- CaPtZn (Cmcm, #63): DFT (r2SCAN) main component Vzz of the EFG tensor at Ca -2.53 ×10²¹ V/m², asymmetry parameter η of the Ca EFG tensor 0.82, unsigned quadrupole coupling constant (QCC) of Ca 2.50 MHz, highest-frequency Ca NQR line 0.497 MHz, main component Vzz of the EFG tensor at Zn 9.06 ×10²¹ V/m², asymmetry parameter η of the Zn EFG tensor 0.27
- proustite Ag3AsS3: DFT (r2SCAN) main component Vzz of the EFG tensor at S 12.7 ×10²¹ V/m², asymmetry parameter η of the S EFG tensor 0.04, unsigned quadrupole coupling constant (QCC) of S 21.3 MHz, highest-frequency S NQR line 10.7 MHz
- Ti3PO2 (P-3m1): DFT (r2SCAN) main component Vzz of the EFG tensor at P -0.92 ×10²¹ V/m², asymmetry parameter η of the P EFG tensor 0.04, main component Vzz of the EFG tensor at O -1.15 ×10²¹ V/m², asymmetry parameter η of the O EFG tensor 0.19, unsigned quadrupole coupling constant (QCC) of O 0.714 MHz, highest-frequency O NQR line 0.213 MHz
- Cs2NaInP2 (Ibam, #72): r²SCAN+rVV10 main component Vzz of the EFG tensor at Cs -4.14 ×10²¹ V/m², asymmetry parameter η of the Cs EFG tensor 0.11, unsigned quadrupole coupling constant (QCC) of Cs 0.343 MHz, highest-frequency Cs NQR line 0.073 MHz, main component Vzz of the EFG tensor at Na 1.07 ×10²¹ V/m², asymmetry parameter η of the Na EFG tensor 0.23
- SnO2 (I4/m, #87): DFT (r2SCAN) main component Vzz of the EFG tensor at Sn 7.74 ×10²¹ V/m², asymmetry parameter η of the Sn EFG tensor 0.42
- VPdAsO (P4/nmm, #129): DFT (r2SCAN) main component Vzz of the EFG tensor at V 3.85 ×10²¹ V/m², asymmetry parameter η of the V EFG tensor 0.00, unsigned quadrupole coupling constant (QCC) of V 4.84 MHz, highest-frequency V NQR line 1.04 MHz, main component Vzz of the EFG tensor at As -10.3 ×10²¹ V/m², asymmetry parameter η of the As EFG tensor 0.00
- Sr2MnF6 (P42/mnm, #136): r²SCAN+U main component Vzz of the EFG tensor at Sr 5.94 ×10²¹ V/m², asymmetry parameter η of the Sr EFG tensor 0.24, unsigned quadrupole coupling constant (QCC) of Sr 43.8 MHz, highest-frequency Sr NQR line 7.27 MHz, main component Vzz of the EFG tensor at Mn 2.55 ×10²¹ V/m², asymmetry parameter η of the Mn EFG tensor 0.34
- Sc4AsPS2 (P2/m, #10): DFT (r2SCAN) main component Vzz of the EFG tensor at As 0.36 ×10²¹ V/m², asymmetry parameter η of the As EFG tensor 0.17, unsigned quadrupole coupling constant (QCC) of As 2.68 MHz, highest-frequency As NQR line 1.35 MHz, main component Vzz of the EFG tensor at P 0.31 ×10²¹ V/m², asymmetry parameter η of the P EFG tensor 0.28
- Mg3Pd12Cu (P4/mmm): DFT (r2SCAN) main component Vzz of the EFG tensor at Cu -0.27 ×10²¹ V/m², asymmetry parameter η of the Cu EFG tensor 0.00, unsigned quadrupole coupling constant (QCC) of Cu 1.44 MHz, highest-frequency Cu NQR line 0.721 MHz
- Hf2TiPdN (P4/mmm, #123): DFT (r2SCAN) main component Vzz of the EFG tensor at Hf -27.9 ×10²¹ V/m², asymmetry parameter η of the Hf EFG tensor 0.11, unsigned quadrupole coupling constant (QCC) of Hf 2272 MHz, highest-frequency Hf NQR line 486 MHz, main component Vzz of the EFG tensor at Ti -9.61 ×10²¹ V/m², asymmetry parameter η of the Ti EFG tensor 0.00
- BaAgTe2Se4 (I-42m, #121): r²SCAN+rVV10 main component Vzz of the EFG tensor at Ag 1.49 ×10²¹ V/m², asymmetry parameter η of the Ag EFG tensor 0.00, main component Vzz of the EFG tensor at Ba -0.94 ×10²¹ V/m², asymmetry parameter η of the Ba EFG tensor 0.00, unsigned quadrupole coupling constant (QCC) of Ba 5.39 MHz, highest-frequency Ba NQR line 2.69 MHz
- ordered KI0.75Cl0.25 (Cmmm, #65): r²SCAN+rVV10 main component Vzz of the EFG tensor at Cl 0.69 ×10²¹ V/m², asymmetry parameter η of the Cl EFG tensor 0.81, unsigned quadrupole coupling constant (QCC) of Cl 1.36 MHz, highest-frequency Cl NQR line 0.748 MHz
- PuH2CP2O6 (C2/m, #12): r²SCAN+U main component Vzz of the EFG tensor at C 0.46 ×10²¹ V/m², asymmetry parameter η of the C EFG tensor 0.68, main component Vzz of the EFG tensor at P 2.79 ×10²¹ V/m², asymmetry parameter η of the P EFG tensor 0.37
- CaMg2Ag (Cmcm, #63): DFT (r2SCAN) main component Vzz of the EFG tensor at Ca 1.64 ×10²¹ V/m², asymmetry parameter η of the Ca EFG tensor 0.40, unsigned quadrupole coupling constant (QCC) of Ca 1.62 MHz, highest-frequency Ca NQR line 0.341 MHz, main component Vzz of the EFG tensor at Mg -0.75 ×10²¹ V/m², asymmetry parameter η of the Mg EFG tensor 0.62
- Ca5Ga2 (Ibam, #72): DFT (r2SCAN) main component Vzz of the EFG tensor at Ga -0.49 ×10²¹ V/m², asymmetry parameter η of the Ga EFG tensor 0.51, unsigned quadrupole coupling constant (QCC) of Ga 2.02 MHz, highest-frequency Ga NQR line 1.05 MHz
- Hf3Zr2In (Cmmm, #65): DFT (r2SCAN) main component Vzz of the EFG tensor at Zr 1.30 ×10²¹ V/m², asymmetry parameter η of the Zr EFG tensor 0.14, unsigned quadrupole coupling constant (QCC) of Zr 5.52 MHz, highest-frequency Zr NQR line 1.65 MHz, main component Vzz of the EFG tensor at In 4.63 ×10²¹ V/m², asymmetry parameter η of the In EFG tensor 0.17
- Ba3SnP4 (Pnma): r²SCAN+rVV10 main component Vzz of the EFG tensor at Sn 10.6 ×10²¹ V/m², asymmetry parameter η of the Sn EFG tensor 0.79
- La3PdGe3 (Imm2, #44): DFT (r2SCAN) main component Vzz of the EFG tensor at Pd 18.7 ×10²¹ V/m², asymmetry parameter η of the Pd EFG tensor 0.14, unsigned quadrupole coupling constant (QCC) of Pd 298 MHz, highest-frequency Pd NQR line 89.0 MHz
- La3CuSn3 (C2/m): DFT (r2SCAN) main component Vzz of the EFG tensor at Cu 0.86 ×10²¹ V/m², asymmetry parameter η of the Cu EFG tensor 0.20, unsigned quadrupole coupling constant (QCC) of Cu 4.59 MHz, highest-frequency Cu NQR line 2.31 MHz
- Pb2CdUO6 (P21/c): DFT (r2SCAN) main component Vzz of the EFG tensor at Pb -11.8 ×10²¹ V/m², asymmetry parameter η of the Pb EFG tensor 0.25, main component Vzz of the EFG tensor at Cd 6.33 ×10²¹ V/m², asymmetry parameter η of the Cd EFG tensor 0.80, main component Vzz of the EFG tensor at U -23.6 ×10²¹ V/m², asymmetry parameter η of the U EFG tensor 0.23
- BiInIrO6 (P-31c): DFT (r2SCAN) main component Vzz of the EFG tensor at Bi -6.24 ×10²¹ V/m², asymmetry parameter η of the Bi EFG tensor 0.35, unsigned quadrupole coupling constant (QCC) of Bi 63.7 MHz, highest-frequency Bi NQR line 10.5 MHz, main component Vzz of the EFG tensor at In 6.29 ×10²¹ V/m², asymmetry parameter η of the In EFG tensor 0.09
- ScNiRhGe3 (I4/mmm): DFT (r2SCAN) main component Vzz of the EFG tensor at Sc -0.78 ×10²¹ V/m², asymmetry parameter η of the Sc EFG tensor 0.00, unsigned quadrupole coupling constant (QCC) of Sc 4.14 MHz, highest-frequency Sc NQR line 0.888 MHz, main component Vzz of the EFG tensor at Ni -3.52 ×10²¹ V/m², asymmetry parameter η of the Ni EFG tensor 0.00
- Pd2ZnIn (P4/mmm, #123): DFT (r2SCAN) main component Vzz of the EFG tensor at Pd 1.35 ×10²¹ V/m², asymmetry parameter η of the Pd EFG tensor 0.00, unsigned quadrupole coupling constant (QCC) of Pd 21.5 MHz, highest-frequency Pd NQR line 6.46 MHz, main component Vzz of the EFG tensor at Zn 0.16 ×10²¹ V/m², asymmetry parameter η of the Zn EFG tensor 0.00
- HfFeRuGa (I-4m2): DFT (r2SCAN) main component Vzz of the EFG tensor at Ru 0.25 ×10²¹ V/m², asymmetry parameter η of the Ru EFG tensor 0.00, unsigned quadrupole coupling constant (QCC) of Ru 2.81 MHz, highest-frequency Ru NQR line 0.842 MHz, main component Vzz of the EFG tensor at Ga 0.24 ×10²¹ V/m², asymmetry parameter η of the Ga EFG tensor 0.47
- HgMn(SeCN)4 (I-4, #82): DFT (r2SCAN) main component Vzz of the EFG tensor at Mn 0.56 ×10²¹ V/m², asymmetry parameter η of the Mn EFG tensor 0.00, unsigned quadrupole coupling constant (QCC) of Mn 4.46 MHz, highest-frequency Mn NQR line 1.34 MHz, asymmetry parameter η of the C EFG tensor 0.01
- YGaSe2 (R-3m): r²SCAN+rVV10 main component Vzz of the EFG tensor at Y 0.33 ×10²¹ V/m², asymmetry parameter η of the Y EFG tensor 0.00, main component Vzz of the EFG tensor at Ga -0.38 ×10²¹ V/m², asymmetry parameter η of the Ga EFG tensor 0.00, unsigned quadrupole coupling constant (QCC) of Ga 1.59 MHz, highest-frequency Ga NQR line 0.796 MHz
- CaNi4AsP2 (P4/mmm, #123): DFT (r2SCAN) main component Vzz of the EFG tensor at Ca -0.72 ×10²¹ V/m², asymmetry parameter η of the Ca EFG tensor 0.00, unsigned quadrupole coupling constant (QCC) of Ca 0.708 MHz, highest-frequency Ca NQR line 0.152 MHz, main component Vzz of the EFG tensor at Ni -3.05 ×10²¹ V/m², asymmetry parameter η of the Ni EFG tensor 0.42
- MgMn4O8 (R-3m, #166): r²SCAN+U main component Vzz of the EFG tensor at Mg 0.72 ×10²¹ V/m², asymmetry parameter η of the Mg EFG tensor 0.00, unsigned quadrupole coupling constant (QCC) of Mg 3.49 MHz, highest-frequency Mg NQR line 1.05 MHz
- YbPdAl2 (Cmcm, #63): DFT (r2SCAN) main component Vzz of the EFG tensor at Pd 6.82 ×10²¹ V/m², asymmetry parameter η of the Pd EFG tensor 0.61, unsigned quadrupole coupling constant (QCC) of Pd 109 MHz, highest-frequency Pd NQR line 30.7 MHz, main component Vzz of the EFG tensor at Al 1.78 ×10²¹ V/m², asymmetry parameter η of the Al EFG tensor 0.40
- Y2MgCo2 (P4/mbm, #127): DFT (r2SCAN) main component Vzz of the EFG tensor at Co 3.99 ×10²¹ V/m², asymmetry parameter η of the Co EFG tensor 0.16, unsigned quadrupole coupling constant (QCC) of Co 40.5 MHz, highest-frequency Co NQR line 8.67 MHz
- TaRh6In5 (Cmmm, #65): DFT (r2SCAN) main component Vzz of the EFG tensor at Ta -3.62 ×10²¹ V/m², asymmetry parameter η of the Ta EFG tensor 0.65, unsigned quadrupole coupling constant (QCC) of Ta 278 MHz, highest-frequency Ta NQR line 56.9 MHz
- NaInP2O7 (P21/c): DFT (r2SCAN) main component Vzz of the EFG tensor at Na -0.93 ×10²¹ V/m², asymmetry parameter η of the Na EFG tensor 0.37, unsigned quadrupole coupling constant (QCC) of Na 2.34 MHz, highest-frequency Na NQR line 1.20 MHz, main component Vzz of the EFG tensor at In 0.71 ×10²¹ V/m², asymmetry parameter η of the In EFG tensor 0.80